Calculated properties

HfNb2Fe (space group Cmcm, #63)
functional: r2SCAN
mean Bader charge (Hf): 1.10 e
mean Bader charge (Nb): 0.17 e
mean Bader charge (Fe): -1.44 e

TlSO3Cl (space group R-3m, #166)
functional: r2SCAN
mean Bader charge (Tl): 0.89 e
mean Bader charge (S): 3.59 e
mean Bader charge (Cl): -0.40 e
mean Bader charge (O): -1.36 e

C13H11N3O2Os (space group P-1, #2)
functional: r2SCAN+rVV10
mean Bader charge (Os): 1.34 e
mean Bader charge (C): 0.34 e
mean Bader charge (O): -1.22 e
mean Bader charge (N): -1.31 e
mean Bader charge (H): 0.05 e

Ni(O2)2F2 (space group Pca21, #29)
functional: r2SCAN+rVV10
mean Bader charge (Ni): 1.49 e
mean Bader charge (O): -0.03 e
mean Bader charge (F): -0.69 e

Sr2Au4Zn3Bi (space group P-4m2, #115)
functional: r2SCAN
mean Bader charge (Sr): 1.47 e
mean Bader charge (Au): -0.96 e
mean Bader charge (Zn): 0.29 e
mean Bader charge (Bi): 0.01 e

Fe2VAl (space group Fm-3m, #225)
functional: r2SCAN
mean Bader charge (Fe): -1.51 e
mean Bader charge (V): 1.01 e
mean Bader charge (Al): 2.00 e

Na6MnO4 (space group P63mc, #186)
functional: r2SCAN+U
mean Bader charge (Na): 0.83 e
mean Bader charge (Mn): 1.27 e
mean Bader charge (O): -1.57 e

Ba8GeN2 (space group C2/m, #12)
functional: r2SCAN+rVV10
mean Bader charge (Ba): 0.80 e
mean Bader charge (Ge): -2.13 e
mean Bader charge (N): -1.87 e

AgNb4S8 (space group R3m, #160)
functional: r2SCAN+rVV10
mean Bader charge (Ag): 0.41 e
mean Bader charge (Nb): 1.68 e
mean Bader charge (S): -0.89 e

C7H6Cl4N2O2 (space group Cc, #9)
functional: r2SCAN+rVV10
mean Bader charge (C): 0.58 e
mean Bader charge (H): 0.33 e
mean Bader charge (O): -1.26 e
mean Bader charge (N): -1.35 e
mean Bader charge (Cl): -0.19 e

Y2NiRh4B4 (space group Fmmm, #69)
functional: r2SCAN
mean Bader charge (Y): 1.76 e
mean Bader charge (Ni): -0.26 e
mean Bader charge (Rh): -0.59 e
mean Bader charge (B): -0.23 e

LaYSc4 (space group Cmcm, #63)
functional: r2SCAN
mean Bader charge (La): -0.21 e
mean Bader charge (Y): 0.64 e
mean Bader charge (Sc): -0.11 e

K3Fe2(PO4)3 (space group C2/c, #15)
functional: r2SCAN+U
mean Bader charge (K): 0.89 e
mean Bader charge (Fe): 2.00 e
mean Bader charge (P): 3.87 e
mean Bader charge (O): -1.52 e

TeSe (space group I4/m, #87)
functional: r2SCAN+rVV10
mean Bader charge (Te): 0.36 e
mean Bader charge (Se): -0.36 e

Tl2CaThSe4 (space group P2/m, #10)
functional: r2SCAN+rVV10
mean Bader charge (Tl): 0.56 e
mean Bader charge (Ca): 1.49 e
mean Bader charge (Th): 2.22 e
mean Bader charge (Se): -1.21 e

Tl8Br4Cl3F (space group C2/m, #12)
functional: r2SCAN+rVV10
mean Bader charge (Tl): 0.71 e
mean Bader charge (Br): -0.67 e
mean Bader charge (Cl): -0.72 e
mean Bader charge (F): -0.83 e

Na2Mn2Si2O7 (space group P21/c)
functional: r2SCAN+U
mean Bader charge (Na): 0.89 e
mean Bader charge (Mn): 1.53 e
mean Bader charge (Si): 3.30 e
mean Bader charge (O): -1.63 e

C15H14F3N3O3 (space group P-1, #2)
functional: r2SCAN+rVV10
mean Bader charge (C): 0.58 e
mean Bader charge (O): -1.18 e
mean Bader charge (N): -1.30 e
mean Bader charge (F): -0.68 e

C7H5BrClNO2 (space group P1)
functional: r2SCAN+rVV10
mean Bader charge (C): 0.48 e
mean Bader charge (H): 0.10 e
mean Bader charge (O): -1.18 e
mean Bader charge (N): -1.27 e
mean Bader charge (Br): -0.03 e
mean Bader charge (Cl): -0.20 e

Mg4Ru5P2 (space group Pbam, #55)
functional: r2SCAN
mean Bader charge (Mg): 1.56 e
mean Bader charge (Ru): -1.11 e
mean Bader charge (P): -0.35 e

WTe2 (space group P-6m2, #187)
functional: r2SCAN+rVV10
mean Bader charge (W): 0.73 e
mean Bader charge (Te): -0.36 e

KHg2 (space group Imma)
functional: r2SCAN
mean Bader charge (K): 0.76 e
mean Bader charge (Hg): -0.38 e

Ti2Mo4In3C3 (space group C2/c, #15)
functional: r2SCAN
mean Bader charge (Ti): 1.49 e
mean Bader charge (Mo): 0.78 e
mean Bader charge (In): -0.37 e
mean Bader charge (C): -1.66 e

C16H15N3 (space group P-1, #2)
functional: r2SCAN+rVV10
mean Bader charge (C): 0.14 e
mean Bader charge (H): 0.05 e
mean Bader charge (N): -0.99 e

Ti6CoAs2 (space group P-62m, #189)
functional: r2SCAN
mean Bader charge (Ti): 1.04 e
mean Bader charge (Co): -2.38 e
mean Bader charge (As): -1.93 e

KLi6TaO6 (space group R-3m)
functional: r2SCAN
mean Bader charge (K): 0.80 e
mean Bader charge (Li): 0.88 e
mean Bader charge (Ta): 3.00 e
mean Bader charge (O): -1.51 e

HgI2Cl (space group P1, #1)
functional: r2SCAN+rVV10
mean Bader charge (Hg): 0.63 e
mean Bader charge (I): -0.08 e
mean Bader charge (Cl): -0.48 e

Au3Zn2In2 (space group C2/m, #12)
functional: r2SCAN
mean Bader charge (Au): -0.78 e
mean Bader charge (Zn): 0.53 e
mean Bader charge (In): 0.63 e

Y2Pt4Ga3Si (space group P-4m2, #115)
functional: r2SCAN
mean Bader charge (Y): 1.84 e
mean Bader charge (Pt): -1.44 e
mean Bader charge (Ga): 0.46 e
mean Bader charge (Si): 0.70 e

Ti2TaB6 (space group P6/mmm, #191)
functional: r2SCAN
mean Bader charge (Ti): 1.52 e
mean Bader charge (Ta): 1.55 e
mean Bader charge (B): -0.76 e

K2LiHgCl5 (space group Cmc21, #36)
functional: r2SCAN+rVV10
mean Bader charge (K): 0.86 e
mean Bader charge (Li): 0.90 e
mean Bader charge (Hg): 0.94 e
mean Bader charge (Cl): -0.71 e

Al2Si2O7 (space group C2/c)
functional: r2SCAN
mean Bader charge (Al): 2.60 e
mean Bader charge (Si): 3.34 e
mean Bader charge (O): -1.70 e